DFT results

ZrTaVIr₃Sn₂Bi (010) [#8] was studied in r2SCAN, where its work function φ equals 4.37 eV.
Mg₂ZrIr₃ (010) [#65] (6.7 Å thick film) was studied in r2SCAN+SOC, where its work function φ equals 4.52 eV.
Within r2SCAN+rVV10, the (100) surface of Ta6CrRu [I4/mmm] (8.9 Å film) is found to have a work function φ of 4.76 eV.
Within r2SCAN, NbCrGe (101̄0) [#189] (Nb-terminated, with Ge beneath) is found to have a work function φ of 4.10 eV.
Within r2SCAN, the (111) surface of Ni3Rh8 [C2/m] is found to have a work function φ of 4.56 eV.
Within LDA, a two-dimensional structure of HfSn₂Te₆ (remark: doubtful) is found to have a work function φ of 5.52 eV.
Within r2SCAN, Ti₃Ni₄P₄ (100) [#6] (Ti-terminated, with Ni and 2 P beneath) is found to have a work function φ of 2.87 eV.
Within r2SCAN, Nb₄CrSi₃ (110) [#140] (terminated by 2 Nb, with Si beneath) is found to have a work function φ of 3.93 eV.
Within r2SCAN, Hf₅MnRu₄ (110) [#123] is found to have a work function φ of 4.35 eV.
quadruple perovskite CaPd₃V₄O₁₂ (100) (CaPd₃O₄-terminated, with 2 O beneath) was studied in r2SCAN, where its work function φ equals 4.27 eV.
face-centered cubic Ni (111) (Ni-terminated, with Ni beneath) was studied in r2SCAN, where its work function φ equals 4.88 eV. Experimentally, it has a work function of 5.22 eV (fcc, single crystal, (111) face, thermionic emission).
Within r2SCAN, the (102) surface of Sc2NiCuGa4 [Amm2] (ending in half a plane of Sc over Sc and Ga) is found to have a work function φ of 3.15 eV.
Within r2SCAN, Gd₅Au₂Sb (110) [#140] (terminated by 2 Gd, with Au beneath) is found to have a work function φ of 3.07 eV.
Within r2SCAN, the (111) surface of Ti2Co [Fd-3m] (ending in 3 Ti over Co) is found to have a work function φ of 3.08 eV.
HfZr₄Zn₅ (110) [#123] (4.6 Å thick film) was studied in HSE06, where its work function φ equals 3.95 eV.
Within r2SCAN, a (100)-oriented slab of CaAu₂GaAl (≈8 Å thick, Al → In substitution at the outermost Al sites) is found to have a work function φ of 4.04 eV.
Fe₄RhSi (001) [#123] was studied in r2SCAN, where its work function φ equals 4.81 eV.
Within r2SCAN, Y₂SbTe (110) [#123] (12.2 Å thick film) is found to have a work function φ of 3.18 eV.
Within r2SCAN, Zr₂Zn (112) [#139] is found to have a work function φ of 3.82 eV.
A (001)-oriented slab of ZrIr₂Si (thickness: approx. 10 Å, indexing: ordered cell, substitution: Ru for outermost Ir) was studied in MS-PBEl, where its work function φ equals 3.42 eV.
A (010)-oriented slab of InBi (thickness: approx. 8 Å, indexing: ordered cell, substitution: Tl for outermost In) was studied in TASK (remark: doubtful: the run may have ended in a false, metastable or unconverged electronic or spin state), where its work function φ equals 3.78 eV.
CaErTe₂ (101̄4) [#166] was studied in r2SCAN+rVV10, where its work function φ equals 2.77 eV.
Within r2SCAN, Sc₆Ir₂O (001) [#14] is found to have a work function φ of 3.03 eV.
The (110) surface of SrRh2F11 [I4/mcm] (ending in 4 F over Rh2F4) was studied in r2SCAN, where its work function φ equals 8.89 eV.